{"compound": "HfTi₂N₃", "space_group": "Immm, #71", "method": "PET-OMat-S (machine-learned potential)", "unit cell volume (Z = 2) [Å³]": 124.9}
{"compound": "Ni₆SnTe₂", "space_group": "I4mm, #107", "method": "r²SCAN", "cell volume V (Z = 2) [Å³]": 272.2, "volume per atom [Å³]": 15.12}
{"compound": "Ca2Au2InGa3", "space_group": "Cm", "method": "r²SCAN", "volume of the unit cell [Å³]": 329.3, "number of atoms in the cell": 16, "volume per atom [Å³]": 20.58}
{"compound": "Fe₂Pt₃Al", "space_group": "Cmmm, #65", "method": "PBEsol", "unit cell volume (Z = 4) [Å³]": 328.1}
{"compound": "LiHfIrSn", "space_group": "F-43m, #216", "method": "PET-OMat-S (machine-learned potential)", "unit cell volume [Å³]": 269.5, "number of formula units Z": 4}
{"compound": "Cd₃ZnS₄", "space_group": "R3m, #160", "method": "r²SCAN", "unit-cell volume (hexagonal axes) [Å³]": 573.1, "number of formula units Z": 3}
{"compound": "Ca₂Nb₄Ir₃Pt", "space_group": "Amm2, #38", "method": "HSE06", "unit cell volume [Å³]": 411.6, "number of atoms in the cell": 20}
{"compound": "InOCl", "space_group": "Pmmn, #59", "method": "r2SCAN+rVV10", "unit-cell volume [Å³]": 116.2, "number of atoms in the cell": 6, "volume per atom [Å³]": 19.36}
{"compound": "Ag₂PdAuCl₈", "space_group": "P-1, #2", "method": "r2SCAN+rVV10", "unit-cell volume (Z = 1) [Å³]": 280.9}
{"compound": "In₃AlSb₄", "space_group": "I-42m, #121", "method": "HSE06", "unit cell volume [Å³]": 536.0, "number of formula units Z": 2, "volume per atom [Å³]": 33.50}
{"compound": "Zr2S3Se", "space_group": "C2/m", "method": "r2SCAN+D3(BJ)-ATM", "conventional cell volume [Å³]": 583.6, "number of formula units Z": 4}
{"compound": "WSO₆", "space_group": "P4mm, #99", "method": "PBE", "volume of the conventional unit cell [Å³]": 101.4, "number of formula units Z": 1}